{"compound": "ZnPbS2", "space_group": "Pmmn", "method": "DFT-LDA", "cell volume V [Å³]": 163.5, "number of formula units Z": 2}
{"compound": "cubic LiTaIrIn", "space_group": "F4̄3m, #216", "method": "DFT (PBE)", "cell volume V (Z = 4) [Å³]": 256.8}
{"compound": "triclinic MgZnHg₂O₄", "space_group": "P1̄, #2", "method": "HSE06 hybrid DFT", "cell volume V [Å³]": 106.4, "number of atoms in the cell": 8}
{"compound": "orthorhombic CaSnO₃", "space_group": "Cmcm, #63", "method": "rigid-ion Morse (force field)", "cell volume V [Å³]": 243.2, "number of formula units Z": 4}
{"compound": "cubic Ba₂CdSeO₆", "space_group": "Fm3̄m, #225", "method": "HSE06 hybrid DFT", "cell volume V [Å³]": 544.6, "number of formula units Z": 4}
{"compound": "HfZr2TiN4", "space_group": "P4/mmm", "method": "DFT (PBEsol)", "cell volume V (8 atoms) [Å³]": 89.38}
{"compound": "wurtzite CdSe", "space_group": "P63mc", "method": "DFT (PBEsol)", "cell volume V [Å³]": 112.5, "number of atoms in the cell": 4}
{"compound": "cubic TiFe", "space_group": "Pm3̄m, #221", "method": "vdW-DF-cx", "cell volume V (Z = 1) [Å³]": 24.88}